First-principles data

BiNi4O8 (R-3m) by r²SCAN → unit cell volume (hexagonal axes, Z = 3) 475.4 Å³